Calculated properties

Cu2ZnSnS4 (space group I-42m), Sn vacancy by r2SCAN with HSE06 band edges -> transition level above valence band (-1/-2) 1.13 eV, transition level below conduction band (-1/-2) 0.03 eV
amorphous Zr16.67Si16.67O66.67, hafnium-on-zirconium substitution, site-averaged by HSE06 (remark: this method failed its lab check; a learned potential made the glass) -> transition level above valence band (+1/0) 0.67 eV, transition level below conduction band (+1/0) 4.90 eV
HfO2 (space group Pca21), Si on Hf's site next to Ta on Hf's site by r²SCAN -> transition level above valence band (+2/+1) 0.14 eV, transition level above valence band (+1/-1) 4.04 eV, transition level above valence band (-1/-2) 4.41 eV
tetragonal strontium magnesium titanium nitride SrMg3TiN4 (space group I41/a), nitrogen vacancy, frac. coords [0.08, 0.08, 0.69], Wyckoff symbol 16f by DD-RSH-CAM -> transition level above valence band (+3/+2) 1.03 eV, transition level below conduction band (+3/+2) 3.04 eV, transition level above valence band (+2/+1) 1.75 eV, transition level below conduction band (+2/+1) 2.32 eV, transition level above valence band (+1/0) 2.68 eV, transition level below conduction band (+1/0) 1.39 eV
orthorhombic zinc diselenite (space group Pbcn), fluorine-on-oxygen substitution, 4c (0, 0.43, 0.25) by HSE06 -> transition level above valence band (+1/0) 2.52 eV, transition level below conduction band (+1/0) 1.89 eV, transition level above valence band (0/-1) 2.64 eV, transition level below conduction band (0/-1) 1.77 eV
orthorhombic AlCuSeS (space group I212121), sulfur vacancy by DD-RSH-CAM -> transition level above valence band (+2/0) 1.01 eV, transition level below conduction band (+2/0) 2.34 eV, transition level above valence band (0/-1) 2.34 eV, transition level below conduction band (0/-1) 1.01 eV, transition level above valence band (-1/-2) 3.01 eV, transition level below conduction band (-1/-2) 0.34 eV
rhombohedral lithium strontium phosphide Li4SrP2 (space group R-3m), phosphorus vacancy by HSE06 (remark: further charges may be stable) -> transition level above valence band (+2/+1) 0.44 eV, transition level below conduction band (+2/+1) 1.21 eV, transition level above valence band (+1/0) 1.62 eV, transition level below conduction band (+1/0) 0.03 eV
AuAsS (space group Pca21), P on S's site by r2SCAN+rVV10 with HSE06 band edges -> transition level above valence band (0/-1) 0.15 eV, transition level below conduction band (0/-1) 0.70 eV
gahnite (zinc aluminate), zinc antisite on the aluminum site by HSE06 (remark: further charges may be stable) -> transition level above valence band (+1/0) 0.38 eV, transition level below conduction band (+1/0) 5.61 eV, transition level above valence band (0/-1) 1.06 eV, transition level below conduction band (0/-1) 4.92 eV
orthorhombic antimony selenide (space group Pnma), hydrogen-on-selenium substitution, 4c (0.37, 0.25, 0.55) by HSE06 (remark: further charges may be stable) -> transition level above valence band (+1/-1) 1.12 eV, transition level below conduction band (+1/-1) 0.33 eV
Mg3Nb2O8 (space group Cmce), interstitial Nb by HSE06 -> transition level above valence band (0/-1) 5.14 eV, transition level below conduction band (0/-1) 0.97 eV, transition level above valence band (-1/-2) 5.39 eV, transition level below conduction band (-1/-2) 0.72 eV, transition level above valence band (-2/-3) 5.78 eV, transition level below conduction band (-2/-3) 0.33 eV
hexagonal silver copper gallium oxide AgCuGa2O4 (space group P-6m2), oxygen interstitial by r2SCAN with HSE06 band edges -> transition level above valence band (+1/0) 0.73 eV, transition level below conduction band (+1/0) 0.92 eV
cubic zinc telluride (space group F-43m), hydrogen-on-tellurium substitution by r2SCAN+rVV10 with HSE06 band edges -> transition level above valence band (+1/-1) 1.28 eV, transition level below conduction band (+1/-1) 1.04 eV, transition level above valence band (-1/-2) 1.73 eV, transition level below conduction band (-1/-2) 0.59 eV, transition level above valence band (-2/-3) 2.30 eV, transition level below conduction band (-2/-3) 0.02 eV
cubic Zn4B6O13 (space group I-43m), hydrogen interstitial defect by HSE06 -> transition level above valence band (+1/-1) 4.17 eV, transition level below conduction band (+1/-1) 1.30 eV
monoclinic barium orthotitanate, hydrogen interstitial defect by DD-RSH-CAM -> transition level above valence band (+1/-1) 5.10 eV, transition level below conduction band (+1/-1) 2.20 eV
monoclinic ThK2SeS2 (space group C2/m), hydrogen interstitial defect by HSE06 -> transition level above valence band (+1/-1) 2.22 eV, transition level below conduction band (+1/-1) 1.45 eV